Calculations on Ga2Al3N4As (Imm2) with MS2 yield a cell volume V (20 atoms) of 252.8 Å³.